DFT results

compound  symmetry  system  functional  remark  result  experiment
monoclinic ZrMgSe<sub>3</sub>  P2<sub>1</sub>/m, #11  -  r2SCAN+rVV10  -  ρ<sub>calc</sub> 4.90 g cm⁻³; E<sub>compound</sub> − E<sub>competing</sub> phases 31 meV/atom; atomization energy per atom 4.68 eV/atom; DOS(E<sub>F</sub>) 0.12 per eV per atom  -
orthorhombic Sr<sub>6</sub>SiGeO<sub>2</sub>  Imm2, #44  at 1.5 GPa  PET-OMAD-S (machine-learned potential)  without LO-TO splitting  highest optical phonon frequency at Γ 371 cm^-1  -
Nb10Ga6C  P-31m  -  r2SCAN  -  % change in a per 1% change in cell volume 0.30; linear strain along c (%) per 1% increase in volume 0.39  -
CuPtCl4  C2/c  -  r2SCAN+rVV10 shifted to the HSE06 gap  -  n(0) 2.32; optical permittivity ε<sub>opt</sub> 5.39; index of refraction at 589 nm 2.09; optical anisotropy Δn in the long-wavelength limit 0.154; birefringence at a wavelength of 589 nm 0.486; photon energy hν at the 1 per micron onset of direct absorption 1.65 eV  -
NiCl2  Pbcn  -  r2SCAN+U  -  maximum atomic magnetic moment μ<sub>max</sub> 1.67 Bohr magnetons; magnetic polarization J 0.00 T; magnetic energy difference ΔE = E<sub>other</sub> − E<sub>FM</sub> (lowest-energy other order) -37.4 meV per magnetic atom  NiCl2 (CdCl2 type, R-3m): ordered moment = 2.11 μB (for Ni)
monoclinic PbRhCo<sub>2</sub>Y<sub>2</sub>  C2/m, #12  -  vdW-DF-cx  -  magnetization M 0.12 μ_B/atom  -
orthorhombic BaGeN<sub>2</sub>  Cmce, #64  calculated at 300 K  r2SCAN  -  lattice contribution to the thermal conductivity along a within one grain of size 100 nm 3.4 W/m-K; b-axis κ<sub>ph</sub> within one 100 nm crystallite 1.4 W/m-K; lattice thermal conductivity along the c axis within a single 100 nm grain 3.2 W/m-K  -
rhombohedral Al<sub>2</sub>Au<sub>2</sub>Mg<sub>2</sub>Ca  R-3m, #166  -  r2SCAN  -  V<sub>zz</sub> at the Ca nucleus -0.39 ×10²¹ V/m²; η<sub>Q</sub>(Ca) 0.00; magnitude of e²qQ/h at the Ca site 0.384 MHz; max. NQR freq. (Ca) 0.082 MHz; V<sub>zz</sub> at the Mg nucleus 0.06 ×10²¹ V/m²; η<sub>Q</sub>(Mg) 0.00  -
NaLiPdF5  C2/c  -  r2SCAN  -  nearest-neighbour Li–F distance 1.84 Å; nearest-neighbour Pd–F distance 1.95 Å; nearest-neighbour Na–F distance 2.26 Å  -
rhombohedral TiBaO<sub>3</sub>  -  Ni interstitial defect (Ni<sub>i</sub>)  r2SCAN with HSE06 band edges  further charges may be stable  (+/0) charge transition level above the VBM 3.82 eV  -
inverse trirutile Cr<sub>2</sub>TeO<sub>6</sub>  -  -  r2SCAN+rVV10  -  bulk elastic modulus 229 GPa  -
monoclinic MgNa<sub>4</sub>Ge<sub>2</sub>Se<sub>6</sub>  C2, #5  -  r2SCAN  -  average Bader charge of Na 0.86 e; average Bader charge of Mg 1.68 e; average Bader charge of Ge 0.81 e; average Bader charge of Se -1.12 e  -
MgMnTeO6  P312  -  r2SCAN+U shifted to the HSE06 gap  -  RI at 589 nm (polarization ⊥ c) 2.21; refractive index n<sub>c</sub> at 589 nm 2.00  -
monoclinic Ba<sub>3</sub>AsP  P2<sub>1</sub>/c, #14  -  r2SCAN+rVV10  -  formation energy relative to the convex hull 45 meV/atom; atomization energy per atom 3.92 eV/atom; ρ<sub>calc</sub> 4.63 g cm⁻³  -
monoclinic Ra<sub>2</sub>EuB<sub>2</sub>O<sub>6</sub>  C2/m, #12  -  HSE06  -  calculated electronic band gap 1.71 eV  -
trigonal Ta<sub>2</sub>PbBa<sub>3</sub>O<sub>9</sub>  P-3m1, #164  -  r2SCAN  -  lowest zone-centre optic mode frequency (negative when imaginary) -101.1 cm^-1  -